Simulation summary

compound & space group & theory & result & experiment \\
\hline
YPt$_2$Si & Cmcm & DFT-r2SCAN & E above hull 18 meV/atom; crystal binding energy relative to isolated atoms 6.26 eV/atom; DOS at the Fermi level 0.29 per eV per atom; band value of the electronic specific heat coefficient 2.76 mJ/(mol K²); ρ$_{calc}$ 12.15 g/cm3; formation energy with SOC -1.203 eV/atom & - \\
Zr$_3$Pt$_3$ZnAl$_2$ & Amm2 & DFT-r2SCAN & E above hull 0.0 meV/atom; crystal binding energy relative to isolated atoms 5.82 eV/atom; DOS at the Fermi level 0.51 per eV per atom; band value of the electronic specific heat coefficient 10.80 mJ/(mol K²); ρ$_{calc}$ 10.25 g/cm3; formation energy with SOC -1.070 eV/atom & - \\
SrGaSn$_5$ & Cmc2$_1$ & PET-MAD, harmonic, on a structure that the potential relaxed and DFT didn't & upper-to-lower edge frequency ratio of the lowest phonon band gap (machine-learning potential, 1 if no gap) 1.04; MLIP zero-point energy E$_{ZPE}$ 20.6 meV/atom; harmonic lattice entropy at 298 K from ML force field phonons 309.4 J/(mol K) & - \\
CoAgRu$_6$ & P2/m & PBEsol+DMFT & Sommerfeld coefficient 45.680 mJ/(mol K²) & - \\
MgZrN2 & R-3m & DFT-r2SCAN & S$_{vib}$ at 50 K 2.0 J/(mol K); S$_{vib}$ at 100 K 12.0 J/(mol K); S$_{vib}$ at 200 K 40.4 J/(mol K); S$_{vib}$ at 298 K 67.6 J/(mol K); S$_{vib}$ at 600 K 127.6 J/(mol K); S$_{vib}$ at 1000 K 176.0 J/(mol K) & - \\
Ni & Fm-3m & PBEsol+DMFT & Sommerfeld coefficient 21.97 mJ/(mol K²) & Sommerfeld coefficient 7.3 mJ/(mol K²) (below 5 K) \\
Ta$_2$Ni$_2$Ga & Cmmm & DFT-r2SCAN & E above hull 83 meV/atom; crystal binding energy relative to isolated atoms 5.89 eV/atom; DOS at the Fermi level 0.57 per eV per atom; band value of the electronic specific heat coefficient 6.70 mJ/(mol K²); ρ$_{calc}$ 12.95 g/cm3; formation energy with SOC -0.277 eV/atom & - \\
MnInAl$_2$ & P4/nmm & PET-OMat, harmonic, at constant volume, on a structure that the potential relaxed and DFT didn't & harmonic heat capacity at 298 K by a learned potential 91.2 J/(mol K) & - \\
Hf$_3$Fe$_2$Co & P4/mmm & DFT-r2SCAN & E above hull 46 meV/atom; crystal binding energy relative to isolated atoms 5.74 eV/atom; DOS at the Fermi level 0.44 per eV per atom; band value of the electronic specific heat coefficient 6.24 mJ/(mol K²); ρ$_{calc}$ 12.53 g/cm3; formation energy with SOC -0.231 eV/atom & - \\
half-Heusler YAuSn & F-43m & DFT-r2SCAN & S$_{vib}$ at 50 K 16.8 J/(mol K); S$_{vib}$ at 100 K 48.6 J/(mol K); S$_{vib}$ at 200 K 93.3 J/(mol K); S$_{vib}$ at 298 K 121.8 J/(mol K); S$_{vib}$ at 600 K 173.1 J/(mol K); S$_{vib}$ at 1000 K 211.2 J/(mol K) & - \\
CrMoPt$_2$Ni$_{12}$ & Cmmm & PBEsol+DMFT & Sommerfeld coefficient 101.89 mJ/(mol K²) & - \\
PdPt2Te3Se3 & R3 & PBEsol+DMFT & Sommerfeld coefficient 8.748 mJ/(mol K²) & - \\
RuPdGe2Si2 & R-3m & PBEsol+DMFT & Sommerfeld coefficient 6.426 mJ/(mol K²) & - \\
SrMg$_2$Ga$_6$ & Immm & DFT-r2SCAN & E above hull 44 meV/atom; crystal binding energy relative to isolated atoms 2.77 eV/atom; DOS at the Fermi level 0.27 per eV per atom; band value of the electronic specific heat coefficient 5.67 mJ/(mol K²); ρ$_{calc}$ 4.90 g/cm3 & - \\
Ta$_3$Ga$_2$ & P4/mbm & DFT-r2SCAN & E above hull 0.0 meV/atom; crystal binding energy relative to isolated atoms 6.27 eV/atom; DOS at the Fermi level 0.29 per eV per atom; band value of the electronic specific heat coefficient 3.45 mJ/(mol K²); ρ$_{calc}$ 13.8 g/cm3; formation energy with SOC -0.372 eV/atom & - \\
LaScCu2Ga2 & P-3m1 & DFT-r2SCAN & E above hull 0.0 meV/atom; crystal binding energy relative to isolated atoms 4.13 eV/atom; DOS at the Fermi level 0.45 per eV per atom; band value of the electronic specific heat coefficient 6.36 mJ/(mol K²); ρ$_{calc}$ 6.47 g/cm3 & - \\
Ti4NiCu & P4/mmm & PBEsol+DMFT & Sommerfeld coefficient 11.832 mJ/(mol K²) & - \\
HfTeSe & C2/m & r2SCAN+rVV10 & isochoric heat capacity C$_V$ at T = 50 K 31.8 J/(mol K); isochoric heat capacity C$_V$ at T = 100 K 56.7 J/(mol K); isochoric heat capacity C$_V$ at T = 200 K 69.6 J/(mol K); isochoric heat capacity C$_V$ at T = 298 K 72.3 J/(mol K); isochoric heat capacity C$_V$ at T = 600 K 74.1 J/(mol K); isochoric heat capacity C$_V$ at T = 1000 K 74.7 J/(mol K) & - \\
HfTaMn$_4$ & P-6m2 & DFT-r2SCAN & E above hull 2 meV/atom; crystal binding energy relative to isolated atoms 4.68 eV/atom; DOS at the Fermi level 0.50 per eV per atom; band value of the electronic specific heat coefficient 7.02 mJ/(mol K²); ρ$_{calc}$ 10.68 g/cm3; formation energy with SOC -0.141 eV/atom & - \\
BiInO3 & Pnma & DFT-r2SCAN & S$_{vib}$ at 50 K 14.0 J/(mol K); S$_{vib}$ at 100 K 41.0 J/(mol K); S$_{vib}$ at 200 K 91.0 J/(mol K); S$_{vib}$ at 298 K 130.0 J/(mol K); S$_{vib}$ at 600 K 209.5 J/(mol K); S$_{vib}$ at 1000 K 271.5 J/(mol K) & - \\
ordered GaP$_{0.25}$As$_{0.5}$Sb$_{0.25}$ & I-4 & PET-OMAD-S (machine-learned potential) & lowest Γ-point phonon frequency excluding acoustic modes (imaginary reported as negative) 74.73 1/cm; mean coefficient of linear thermal expansion at T = 300 K 6.652 ppm/K; Grüneisen constant γ at 300 K 0.756; C$_p$(300 K) 46.50 J/(mol K); entropy (298.15 K) 65.76 J/(mol K) & - \\
VCr$_4$Al & F-43m & DFT-r2SCAN & E above hull 262 meV/atom; crystal binding energy relative to isolated atoms 3.57 eV/atom; DOS at the Fermi level 0.42 per eV per atom; band value of the electronic specific heat coefficient 5.88 mJ/(mol K²); ρ$_{calc}$ 6.39 g/cm3 & - \\
RbGaSbH & P3m1 & r2SCAN+rVV10 & S$_{vib}$ at 50 K 25.6 J/(mol K); S$_{vib}$ at 100 K 60.0 J/(mol K); S$_{vib}$ at 200 K 106.0 J/(mol K); S$_{vib}$ at 298 K 136.4 J/(mol K); S$_{vib}$ at 600 K 195.2 J/(mol K); S$_{vib}$ at 1000 K 242.8 J/(mol K) & - \\
Ba2Cu(BO3)2 & C2/m & DFT-r2SCAN & S$_{vib}$ at 50 K 23 J/(mol K); S$_{vib}$ at 100 K 73 J/(mol K); S$_{vib}$ at 200 K 162 J/(mol K); S$_{vib}$ at 298 K 231 J/(mol K); S$_{vib}$ at 600 K 383 J/(mol K); S$_{vib}$ at 1000 K 510 J/(mol K) & - \\